First-principles data

With HSE06, we obtain for KVCl3 in P63/mmc (remark: not the ground state) a lowest ω_opt(Γ) (< 0 if imaginary) of -39.10 cm-1. Calculations on Pt4S2Se5Te in P3m1 (+1.5% biaxial strain in the (0001) plane, other dimensions held) with r2SCAN+D3(BJ) yield a lowest ω_opt(Γ) (< 0 if imaginary) of 18.98 cm-1. With HSEsol, we obtain for GaCa3O in Pm-3m ((001) plane strained biaxially by -0.8%) (remark: doubtful) a lowest ω_opt(Γ) (< 0 if imaginary) of 114.4 cm-1. Calculations on RhIr2V in P4/mmm (+2% (110) biaxial strain, out-of-plane dimension fixed) with PBEsol yield a lowest ω_opt(Γ) (< 0 if imaginary) of 73.79 cm-1. With PET-MAD-S 1.6 (machine-learned potential), we obtain for IrSrNaH6 in P3m1 a lowest ω_opt(Γ) (< 0 if imaginary) of 84.50 cm-1. With HSE06, we obtain for Al3RuHf2 in R-3m a lowest ω_opt(Γ) (< 0 if imaginary) of 105.3 cm-1. With PBEsol, we obtain for Ni2W in Immm (using the WPt2 cell parameters) a lowest ω_opt(Γ) (< 0 if imaginary) of 85.31 cm-1. Calculations on Y2Ir2In in Immm (-3% biaxial strain in the (100) plane) with r2SCAN yield a lowest ω_opt(Γ) (< 0 if imaginary) of 70.45 cm-1. Calculations on SO2 in Aea2 with LDA yield a lowest ω_opt(Γ) (< 0 if imaginary) of 74.29 cm-1. Calculations on CaBa2B2Se4O2 in P-1 with r2SCAN yield a lowest ω_opt(Γ) (< 0 if imaginary) of 38.23 cm-1, a one-third of the trace of the high-frequency dielectric tensor of 4.386 and an isotropically averaged refractive index n(λ → ∞) of 2.094. With PBEsol, we obtain for TlRbTeSe4 in Cm (using the KTlTeSe4 cell parameters) a lowest ω_opt(Γ) (< 0 if imaginary) of 35.80 cm-1. With PET-OMat-S (machine-learned potential), we obtain for ZnO in P3m1 ((0001) plane strained biaxially by -1.2%) a lowest ω_opt(Γ) (< 0 if imaginary) of 57.67 cm-1. With PET-OMat-S (machine-learned potential), we obtain for ordered AlP0.8Sb0.2 in R3m a lowest ω_opt(Γ) (< 0 if imaginary) of 54.55 cm-1, a mean phonon thermal conductivity κ_ph at a temperature of 300 K of 25.23 W/(m K), a phonon thermal conductivity perpendicular to the c-axis at 300 K of 33.40 W/(m K) and an orientation-averaged phonon thermal conductivity at 300 K for isotopically pure material of 25.37 W/(m K). Calculations on AgCuAu2Sc2 in I4/mmm with PBEsol yield a lowest ω_opt(Γ) (< 0 if imaginary) of 43.04 cm-1. Calculations on Sn5SSe3Te in R3m ([0001] axis strained uniaxially by +0.75%) with SevenNet-l3i5 (machine-learned potential) yield a lowest ω_opt(Γ) (< 0 if imaginary) of 30.66 cm-1. With HSE06, we obtain for RbKSb2S4 in C2 (+1.6% biaxial strain in the (001) plane, other dimensions held) a lowest ω_opt(Γ) (< 0 if imaginary) of 41.72 cm-1. With SevenNet-0 (machine-learned potential), we obtain for AlFe3 in Fm-3m a lowest ω_opt(Γ) (< 0 if imaginary) of 146.9 cm-1. Calculations on SrZn2In in F-43m (on the lattice of SrMg2In) with PET-OMAD-S (machine-learned potential) yield a lowest ω_opt(Γ) (< 0 if imaginary) of 36.60 cm-1. With r2SCAN, we obtain for In2Ag2MgSr in P-3m1 a lowest ω_opt(Γ) (< 0 if imaginary) of 51.07 cm-1. With r2SCAN+D3(BJ), we obtain for AsSb3Se2Te4 in R3m a lowest ω_opt(Γ) (< 0 if imaginary) of 15.23 cm-1. Calculations on Al8NiCu3 in Pm-3m with r2SCAN yield a lowest ω_opt(Γ) (< 0 if imaginary) of 164.3 cm-1. Calculations on Ge7S5SeTe in R3m with PBEsol yield a lowest ω_opt(Γ) (< 0 if imaginary) of 35.81 cm-1. With HISS, we obtain for CuBa2Se3 in Immm a lowest ω_opt(Γ) (< 0 if imaginary) of 52.68 cm-1. Calculations on PtSnZrSe6 in Cm with rVV10 yield a lowest ω_opt(Γ) (< 0 if imaginary) of 49.78 cm-1.